r2SCAN+rVV10 shifted to the HSE06 gap gives C8H20Br2N2 [P2_1/c] a direct absorption edge (α = 1 μm⁻¹) of 6.27 eV, a calculated onset–gap separation (E_onset − E_gap) of 0.06 eV, a direct absorption edge (α = 10 μm⁻¹) of 6.43 eV, a direct-transition absorption coefficient α(589 nm) of 0.00 per μm and an ideal PCE at 0.5 μm absorber thickness (direct transitions only) of 0.0 %.

r2SCAN shifted to the HSE06 gap gives NaPr(SeO4)2 [P-1] (remark: 4f levels left out) a direct absorption edge (α = 1 μm⁻¹) of 6.35 eV, a calculated onset–gap separation (E_onset − E_gap) of 0.57 eV, a direct absorption edge (α = 10 μm⁻¹) of 6.94 eV, a direct-transition absorption coefficient α(589 nm) of 0.00 per μm and an ideal PCE at 0.5 μm absorber thickness (direct transitions only) of 0.0 %.

r2SCAN+rVV10 shifted to the HSE06 gap predicts that Na2(NH3)2B12H12 [P-3m1] has a direct absorption edge (α = 1 μm⁻¹) of 6.98 eV, a calculated onset–gap separation (E_onset − E_gap) of 0.42 eV, a direct absorption edge (α = 10 μm⁻¹) of 7.71 eV, a direct-transition absorption coefficient α(589 nm) of 0.00 per μm and an ideal PCE at 0.5 μm absorber thickness (direct transitions only) of 0.0 %.

r2SCAN+rVV10 shifted to the HSE06 gap gives Al2Te2IBr [Cm] a direct absorption edge (α = 1 μm⁻¹) of 3.36 eV, a calculated onset–gap separation (E_onset − E_gap) of 0.74 eV, a direct absorption edge (α = 10 μm⁻¹) of 4.02 eV, a direct-transition absorption coefficient α(589 nm) of 0.00 per μm and an ideal PCE at 0.5 μm absorber thickness (direct transitions only) of 2.9 %.

r2SCAN shifted to the HSE06 gap predicts that 87R-silicon carbide has a direct absorption edge (α = 1 μm⁻¹) of 4.63 eV, a calculated onset–gap separation (E_onset − E_gap) of 1.74 eV, a direct absorption edge (α = 10 μm⁻¹) of 5.42 eV, a direct-transition absorption coefficient α(589 nm) of 0.00 per μm and an ideal PCE at 0.5 μm absorber thickness (direct transitions only) of 0.0 %.

r2SCAN+rVV10 shifted to the HSE06 gap gives MgSbS2Cl [C2/m] a direct absorption edge (α = 1 μm⁻¹) of 3.00 eV, a calculated onset–gap separation (E_onset − E_gap) of 0.25 eV, a direct absorption edge (α = 10 μm⁻¹) of 3.47 eV, a direct-transition absorption coefficient α(589 nm) of 0.00 per μm and an ideal PCE at 0.5 μm absorber thickness (direct transitions only) of 4.3 %.

r2SCAN+U+rVV10 shifted to the HSE06 gap gives Na2MnGeBr6 [R3] a direct absorption edge (α = 1 μm⁻¹) of 3.81 eV, a calculated onset–gap separation (E_onset − E_gap) of 0.18 eV, a direct absorption edge (α = 10 μm⁻¹) of 4.02 eV, a direct-transition absorption coefficient α(589 nm) of 0.00 per μm and an ideal PCE at 0.5 μm absorber thickness (direct transitions only) of 0.3 %.

r2SCAN+rVV10 shifted to the HSE06 gap predicts that C38H32O4Si4 [P-1] has a direct absorption edge (α = 1 μm⁻¹) of 3.71 eV, a calculated onset–gap separation (E_onset − E_gap) of 0.18 eV, a direct absorption edge (α = 10 μm⁻¹) of 3.75 eV, a direct-transition absorption coefficient α(589 nm) of 0.00 per μm and an ideal PCE at 0.5 μm absorber thickness (direct transitions only) of 0.5 %.

r2SCAN+rVV10 shifted to the HSE06 gap predicts that C24H32CdN4O14S2 [P-1] has a direct absorption edge (α = 1 μm⁻¹) of 4.08 eV, a calculated onset–gap separation (E_onset − E_gap) of 0.18 eV, a direct absorption edge (α = 10 μm⁻¹) of 4.22 eV, a direct-transition absorption coefficient α(589 nm) of 0.00 per μm and an ideal PCE at 0.5 μm absorber thickness (direct transitions only) of 0.0 %.

r2SCAN shifted to the HSE06 gap predicts that Na3Nd(BO3)2 [P21/c] (remark: 4f levels left out) has a direct absorption edge (α = 1 μm⁻¹) of 6.36 eV, a calculated onset–gap separation (E_onset − E_gap) of 0.72 eV, a direct absorption edge (α = 10 μm⁻¹) of 7.23 eV, a direct-transition absorption coefficient α(589 nm) of 0.00 per μm and an ideal PCE at 0.5 μm absorber thickness (direct transitions only) of 0.0 %.

r2SCAN+rVV10 shifted to the HSE06 gap gives C20H36N4O4P2S4 [P-1] a direct absorption edge (α = 1 μm⁻¹) of 3.58 eV, a calculated onset–gap separation (E_onset − E_gap) of 0.17 eV, a direct absorption edge (α = 10 μm⁻¹) of 3.58 eV, a direct-transition absorption coefficient α(589 nm) of 0.00 per μm and an ideal PCE at 0.5 μm absorber thickness (direct transitions only) of 0.9 %.

r2SCAN+rVV10 shifted to the HSE06 gap predicts that C7H3CdNO4 [P2_1/c] has a direct absorption edge (α = 1 μm⁻¹) of 4.54 eV, a calculated onset–gap separation (E_onset − E_gap) of 0.08 eV, a direct absorption edge (α = 10 μm⁻¹) of 4.63 eV, a direct-transition absorption coefficient α(589 nm) of 0.00 per μm and an ideal PCE at 0.5 μm absorber thickness (direct transitions only) of 0.0 %.

r2SCAN shifted to the HSE06 gap gives Na4AlSbO6 [C2] a direct absorption edge (α = 1 μm⁻¹) of 5.20 eV, a calculated onset–gap separation (E_onset − E_gap) of 0.12 eV, a direct absorption edge (α = 10 μm⁻¹) of 5.60 eV, a direct-transition absorption coefficient α(589 nm) of 0.00 per μm and an ideal PCE at 0.5 μm absorber thickness (direct transitions only) of 0.0 %.

r2SCAN shifted to the HSE06 gap predicts that Li3CuTe2 [Ibam] has a direct absorption edge (α = 1 μm⁻¹) of 2.93 eV, a calculated onset–gap separation (E_onset − E_gap) of 0.28 eV, a direct absorption edge (α = 10 μm⁻¹) of 3.19 eV, a direct-transition absorption coefficient α(589 nm) of 0.00 per μm and an ideal PCE at 0.5 μm absorber thickness (direct transitions only) of 4.9 %.

r2SCAN shifted to the HSE06 gap predicts that Na2ZnGeO4 [Pc] has a direct absorption edge (α = 1 μm⁻¹) of 4.64 eV, a calculated onset–gap separation (E_onset − E_gap) of 0.08 eV, a direct absorption edge (α = 10 μm⁻¹) of 5.15 eV, a direct-transition absorption coefficient α(589 nm) of 0.00 per μm and an ideal PCE at 0.5 μm absorber thickness (direct transitions only) of 0.0 %.

r2SCAN+U shifted to the HSE06 gap predicts that RbCaCeCl6 [P-31c] has a direct absorption edge (α = 1 μm⁻¹) of 6.36 eV, a calculated onset–gap separation (E_onset − E_gap) of 1.51 eV, a direct absorption edge (α = 10 μm⁻¹) of 7.97 eV, a direct-transition absorption coefficient α(589 nm) of 0.00 per μm and an ideal PCE at 0.5 μm absorber thickness (direct transitions only) of 0.0 %.

r2SCAN shifted to the HSE06 gap gives Gd2OS2 [P2_1/c] a direct absorption edge (α = 1 μm⁻¹) of 3.56 eV, a calculated onset–gap separation (E_onset − E_gap) of 0.10 eV, a direct absorption edge (α = 10 μm⁻¹) of 3.96 eV, a direct-transition absorption coefficient α(589 nm) of 0.00 per μm and an ideal PCE at 0.5 μm absorber thickness (direct transitions only) of 1.0 %.

r2SCAN+rVV10 shifted to the HSE06 gap gives C5H6AgClN2O4 [P-1] a direct absorption edge (α = 1 μm⁻¹) of 4.10 eV, a calculated onset–gap separation (E_onset − E_gap) of 0.03 eV, a direct absorption edge (α = 10 μm⁻¹) of 4.40 eV, a direct-transition absorption coefficient α(589 nm) of 0.00 per μm and an ideal PCE at 0.5 μm absorber thickness (direct transitions only) of 0.0 %.

r2SCAN+rVV10 shifted to the HSE06 gap predicts that C14H14Cl2FeN3O3 [P-1] has a direct absorption edge (α = 1 μm⁻¹) of 3.87 eV, a calculated onset–gap separation (E_onset − E_gap) of 0.50 eV, a direct absorption edge (α = 10 μm⁻¹) of 4.30 eV, a direct-transition absorption coefficient α(589 nm) of 0.00 per μm and an ideal PCE at 0.5 μm absorber thickness (direct transitions only) of 0.5 %.

r2SCAN shifted to the HSE06 gap predicts that TlHgRhF6 [P312] has a direct absorption edge (α = 1 μm⁻¹) of 3.83 eV, a calculated onset–gap separation (E_onset − E_gap) of 0.43 eV, a direct absorption edge (α = 10 μm⁻¹) of 3.90 eV, a direct-transition absorption coefficient α(589 nm) of 0.00 per μm and an ideal PCE at 0.5 μm absorber thickness (direct transitions only) of 0.2 %.

r2SCAN+rVV10 shifted to the HSE06 gap predicts that Cs3NbPoS3 [R3m] has a direct absorption edge (α = 1 μm⁻¹) of 2.97 eV, a calculated onset–gap separation (E_onset − E_gap) of 0.11 eV, a direct absorption edge (α = 10 μm⁻¹) of 3.05 eV, a direct-transition absorption coefficient α(589 nm) of 0.00 per μm and an ideal PCE at 0.5 μm absorber thickness (direct transitions only) of 4.7 %.

r2SCAN+rVV10 shifted to the HSE06 gap gives RePCl9 [P-1] a direct absorption edge (α = 1 μm⁻¹) of 2.92 eV, a calculated onset–gap separation (E_onset − E_gap) of 0.15 eV, a direct absorption edge (α = 10 μm⁻¹) of 4.36 eV, a direct-transition absorption coefficient α(589 nm) of 0.00 per μm and an ideal PCE at 0.5 μm absorber thickness (direct transitions only) of 5.1 %.

r2SCAN shifted to the HSE06 gap predicts that HgPuV2O8 [C2/m] has a direct absorption edge (α = 1 μm⁻¹) of 3.30 eV, a calculated onset–gap separation (E_onset − E_gap) of 0.18 eV, a direct absorption edge (α = 10 μm⁻¹) of 3.60 eV, a direct-transition absorption coefficient α(589 nm) of 0.00 per μm and an ideal PCE at 0.5 μm absorber thickness (direct transitions only) of 1.7 %.

r2SCAN+rVV10 shifted to the HSE06 gap predicts that Ag(AsF6)2 [P-1] has a direct absorption edge (α = 1 μm⁻¹) of 3.76 eV, a calculated onset–gap separation (E_onset − E_gap) of 0.77 eV, a direct absorption edge (α = 10 μm⁻¹) of 3.93 eV, a direct-transition absorption coefficient α(589 nm) of 0.00 per μm and an ideal PCE at 0.5 μm absorber thickness (direct transitions only) of 1.2 %.

r2SCAN+rVV10 shifted to the HSE06 gap predicts that Rb2K3NaCl6 [C2/m] has a direct absorption edge (α = 1 μm⁻¹) of 6.41 eV, a calculated onset–gap separation (E_onset − E_gap) of 0.02 eV, a direct absorption edge (α = 10 μm⁻¹) of 7.14 eV, a direct-transition absorption coefficient α(589 nm) of 0.00 per μm and an ideal PCE at 0.5 μm absorber thickness (direct transitions only) of 0.0 %.

r2SCAN shifted to the HSE06 gap predicts that NpNb2O8 [C2/m] has a direct absorption edge (α = 1 μm⁻¹) of 4.53 eV, a calculated onset–gap separation (E_onset − E_gap) of 0.89 eV, a direct absorption edge (α = 10 μm⁻¹) of 4.90 eV, a direct-transition absorption coefficient α(589 nm) of 0.00 per μm and an ideal PCE at 0.5 μm absorber thickness (direct transitions only) of 0.0 %.

r2SCAN+rVV10 shifted to the HSE06 gap predicts that MgGeF6·6H2O [P2_1/c] has a direct absorption edge (α = 1 μm⁻¹) of 7.41 eV, a calculated onset–gap separation (E_onset − E_gap) of 0.18 eV, a direct absorption edge (α = 10 μm⁻¹) of 9.49 eV, a direct-transition absorption coefficient α(589 nm) of 0.00 per μm and an ideal PCE at 0.5 μm absorber thickness (direct transitions only) of 0.0 %.

r2SCAN shifted to the HSE06 gap predicts that KLiZrO3 [Cmcm] has a direct absorption edge (α = 1 μm⁻¹) of 5.59 eV, a calculated onset–gap separation (E_onset − E_gap) of 0.32 eV, a direct absorption edge (α = 10 μm⁻¹) of 6.09 eV, a direct-transition absorption coefficient α(589 nm) of 0.00 per μm and an ideal PCE at 0.5 μm absorber thickness (direct transitions only) of 0.0 %.

r2SCAN+U shifted to the HSE06 gap gives Ba2Co3F10 [C2/m] a direct absorption edge (α = 1 μm⁻¹) of 6.19 eV, a calculated onset–gap separation (E_onset − E_gap) of 1.20 eV, a direct absorption edge (α = 10 μm⁻¹) of 7.38 eV, a direct-transition absorption coefficient α(589 nm) of 0.00 per μm and an ideal PCE at 0.5 μm absorber thickness (direct transitions only) of 0.0 %.

r2SCAN shifted to the HSE06 gap predicts that Sr3PoO6 [P2_1/c] has a direct absorption edge (α = 1 μm⁻¹) of 3.88 eV, a calculated onset–gap separation (E_onset − E_gap) of 0.39 eV, a direct absorption edge (α = 10 μm⁻¹) of 4.15 eV, a direct-transition absorption coefficient α(589 nm) of 0.00 per μm and an ideal PCE at 0.5 μm absorber thickness (direct transitions only) of 0.2 %.

r2SCAN shifted to the HSE06 gap gives Bi6Ti3TeO18 [P1] a direct absorption edge (α = 1 μm⁻¹) of 3.98 eV, a calculated onset–gap separation (E_onset − E_gap) of 0.24 eV, a direct absorption edge (α = 10 μm⁻¹) of 4.49 eV, a direct-transition absorption coefficient α(589 nm) of 0.00 per μm and an ideal PCE at 0.5 μm absorber thickness (direct transitions only) of 0.2 %.

r2SCAN shifted to the HSE06 gap predicts that behoite (beryllium hydroxide) has a direct absorption edge (α = 1 μm⁻¹) of 7.51 eV, a calculated onset–gap separation (E_onset − E_gap) of 0.04 eV, a direct absorption edge (α = 10 μm⁻¹) of 8.16 eV, a direct-transition absorption coefficient α(589 nm) of 0.00 per μm and an ideal PCE at 0.5 μm absorber thickness (direct transitions only) of 0.0 %.